We ran r2SCAN on manganese on the indium site (MnIn) in glassy O-In (40 at.% In, balance O) (mean over sites, Fermi level at the valence band's top, against δ-Mn and tetragonal In) (remark: the same calculation in HSE06 failed its lab check; a learned potential made the glass) and found that its formation energy in charge state +1 is -1.68 eV and its formation energy in charge state 0 is -0.36 eV.
When a ruthenium interstitial defect (Ruᵢ) in glassy O-In-Ga-Zn (14.3 at.% In, 14.3 at.% Ga and 14.3 at.% Zn, balance O) (averaged over sites, E_F − E_v = 0, μ(Ru) = E(hcp Ru) per atom) is calculated with r2SCAN (remark: the same calculation in HSE06 failed its lab check; a learned potential made the glass), the formation energy in charge state +3 is -1.71 eV, the formation energy in charge state +2 is -0.51 eV and the formation energy in charge state +1 is 1.63 eV.
When a fluorine interstitial defect (Fᵢ) in glassy O-Sn (33.3 at.% Sn, balance O) (site-averaged, E_F at the VBM, chemical potential referenced to molecular F₂) is calculated with r2SCAN (remark: the same calculation in HSE06 failed its lab check; a learned potential made the glass), the formation energy in charge state 0 is -0.97 eV and the formation energy in charge state -1 is -0.60 eV.
We ran r2SCAN on hydrogen on the oxygen site (HO) in glassy O-Si (33.3 at.% Si, balance O) (site average at E_F = E_v, μ values from the H₂ and O₂ molecules) (remark: the same calculation in HSE06 failed its lab check; a learned potential made the glass) and found that its formation energy in charge state +1 is 2.75 eV, its formation energy in charge state 0 is 6.40 eV and its formation energy in charge state -1 is 10.94 eV.